First-principles data

1. Ba3CaPt2O9 [P-3m1]: r²SCAN plasma energy 1.33 eV, RMS Fermi velocity 1.37 ×10⁵ m/s, ρλ 40.4 ×10⁻¹⁶ Ω m², min. plasma freq. 1.25 eV, maximum Drude plasma frequency 1.48 eV, product of bulk resistivity and mean free path (ρ_0λ) along the optimal axis 31.3 ×10⁻¹⁶ Ω m²
2. La5Au2Sb [I4/mcm]: r²SCAN plasma energy 2.19 eV, RMS Fermi velocity 2.46 ×10⁵ m/s, ρλ 27.4 ×10⁻¹⁶ Ω m², min. plasma freq. 1.77 eV, maximum Drude plasma frequency 2.37 eV, product of bulk resistivity and mean free path (ρ_0λ) along the optimal axis 24.0 ×10⁻¹⁶ Ω m²
3. CrV3Se6 [R3]: r²SCAN plasma energy 0.79 eV, RMS Fermi velocity 0.84 ×10⁵ m/s, ρλ 71.6 ×10⁻¹⁶ Ω m², spin polarisation of the current 95 %
4. Hf4TaFe5 [P4/mmm]: r²SCAN plasma energy 3.28 eV, RMS Fermi velocity 3.89 ×10⁵ m/s, ρλ 19.1 ×10⁻¹⁶ Ω m², min. plasma freq. 3.25 eV, maximum Drude plasma frequency 3.34 eV, product of bulk resistivity and mean free path (ρ_0λ) along the optimal axis 18.5 ×10⁻¹⁶ Ω m²